Simulation summary

crystal, symmetry, method, result
Ba₂NBr, "R3m, #160", r²SCAN+rVV10, minimum Ba–N interatomic distance 2.77 Å; minimum Ba–Br interatomic distance 3.42 Å
C₃₆H₂₆Br₂N₂O₈, "P1̄, #2", r²SCAN+rVV10, minimum H–N interatomic distance 1.06 Å; minimum H–O interatomic distance 1.07 Å; minimum C–H interatomic distance 1.08 Å; minimum C–O interatomic distance 1.23 Å; C–C nearest-neighbor distance 1.35 Å; minimum C–Br interatomic distance 1.90 Å
CuS₂O₇, "P1̄, #2", r2SCAN, minimum S–O interatomic distance 1.43 Å; minimum Cu–O interatomic distance 1.95 Å
Mg₅ZnSn, "P4/mmm, #123", r2SCAN, minimum Mg–Zn interatomic distance 2.74 Å; Mg–Mg nearest-neighbor distance 2.97 Å; minimum Mg–Sn interatomic distance 3.11 Å
La₂YNi₂B₂N₃, "I4/mmm, #139", r2SCAN, minimum B–N interatomic distance 1.45 Å; minimum Ni–B interatomic distance 2.16 Å; minimum Y–N interatomic distance 2.40 Å; minimum La–N interatomic distance 2.52 Å
RhIrGa₂, "P4/mmm, #123", r2SCAN, minimum Ir–Ga interatomic distance 2.61 Å; minimum Rh–Ga interatomic distance 2.61 Å
Cu6SnSi, Pmm2, r2SCAN, Cu–Cu nearest-neighbor distance 2.49 Å; minimum Cu–Si interatomic distance 2.53 Å; minimum Cu–Sn interatomic distance 2.66 Å
Sc2PdAu, Fm-3m, r2SCAN, minimum Sc–Au interatomic distance 2.89 Å; minimum Sc–Pd interatomic distance 2.89 Å
MnPd6Sb2, C2/m, r2SCAN, minimum Mn–Pd interatomic distance 2.64 Å; minimum Pd–Sb interatomic distance 2.68 Å
ZnAl₄As₄Se, "R3m, #160", r2SCAN, minimum Zn–As interatomic distance 2.40 Å; minimum Al–Se interatomic distance 2.42 Å; minimum Al–As interatomic distance 2.45 Å
Ba₄OI₆, "P6₃mc, #186", r²SCAN+rVV10, minimum Ba–O interatomic distance 2.52 Å; minimum Ba–I interatomic distance 3.48 Å
CsCl-type PrMg, -, r2SCAN, minimum Pr–Mg interatomic distance 3.40 Å
Ho2Si4CN6, P21/c, r2SCAN, minimum Si–N interatomic distance 1.72 Å; minimum Si–C interatomic distance 1.86 Å; minimum Ho–N interatomic distance 2.31 Å
MnGa2I8, C2/m, r²SCAN+U+rVV10, minimum Ga–I interatomic distance 2.51 Å; minimum Mn–I interatomic distance 2.89 Å
GdAg₂Zn₃, "P6/mmm, #191", r2SCAN, Zn–Zn nearest-neighbor distance 2.66 Å; minimum Ag–Zn interatomic distance 2.70 Å; minimum Gd–Ag interatomic distance 3.07 Å
Hf₄BiSbP₂, "P6̄m2, #187", r2SCAN, minimum Hf–P interatomic distance 2.57 Å; minimum Hf–Sb interatomic distance 2.93 Å; minimum Hf–Bi interatomic distance 3.00 Å
Ce₂UNpN₄, "P2/m, #10", r2SCAN, minimum U–N interatomic distance 2.36 Å; minimum Np–N interatomic distance 2.45 Å; minimum Ce–N interatomic distance 2.55 Å
BaZn3(CO3)4, R32, r2SCAN, minimum C–O interatomic distance 1.27 Å; minimum Zn–O interatomic distance 2.02 Å; minimum Ba–O interatomic distance 2.59 Å
Fr2MnPo2, Ibam, r²SCAN+rVV10, minimum Mn–Po interatomic distance 2.84 Å; minimum Fr–Po interatomic distance 3.93 Å
Mg₃InSn, "P2₁/m, #11", r2SCAN, minimum Mg–In interatomic distance 2.94 Å; minimum Mg–Sn interatomic distance 2.96 Å
Cm₃Si₂S₈I, "C2/c, #15", r2SCAN, minimum Si–S interatomic distance 2.11 Å; minimum Cm–S interatomic distance 2.87 Å; minimum Cm–I interatomic distance 3.20 Å
CaNi2As2, P4/nmm, r2SCAN, minimum Ni–As interatomic distance 2.35 Å; minimum Ca–As interatomic distance 3.12 Å
K₃Cu₂PdBr₉, "P3̄m1, #164", r²SCAN+U+rVV10, minimum Cu–Br interatomic distance 2.52 Å; minimum Pd–Br interatomic distance 2.54 Å; minimum K–Br interatomic distance 3.54 Å
EuAuGe, "Imm2, #44", r2SCAN, minimum Au–Ge interatomic distance 2.66 Å; minimum Eu–Ge interatomic distance 3.12 Å; minimum Eu–Au interatomic distance 3.14 Å
CaCuCrTe₃, "P2₁/m, #11", r²SCAN+rVV10, Cu–Cu nearest-neighbor distance 2.58 Å; minimum Cu–Te interatomic distance 2.64 Å; minimum Cr–Te interatomic distance 2.74 Å; minimum Ca–Te interatomic distance 3.18 Å
KCe₃Br₈, "C2/m, #12", r²SCAN+U, minimum Ce–Br interatomic distance 2.96 Å; minimum K–Br interatomic distance 3.28 Å
MgAu4, Imma, r2SCAN, Au–Au nearest-neighbor distance 2.76 Å; minimum Mg–Au interatomic distance 2.81 Å
Ca₂Rh₄InAs₃, "P4̄m2, #115", r2SCAN, minimum Rh–As interatomic distance 2.37 Å; minimum Rh–In interatomic distance 2.62 Å; minimum Ca–Rh interatomic distance 3.15 Å
Fe₁₅O₁₆, "P1, #1", r²SCAN+U, minimum Fe–O interatomic distance 1.92 Å
BaLaCdNbO₆, "P1, #1", r2SCAN, minimum Nb–O interatomic distance 1.95 Å; minimum Cd–O interatomic distance 2.25 Å; minimum La–O interatomic distance 2.41 Å; minimum Ba–O interatomic distance 2.59 Å
ScSe₅, "Cmcm, #63", r²SCAN+rVV10, Se–Se nearest-neighbor distance 2.32 Å; minimum Sc–Se interatomic distance 2.70 Å
TmFe2O4, C2/m, r²SCAN+U, minimum Fe–O interatomic distance 1.96 Å; minimum Tm–O interatomic distance 2.24 Å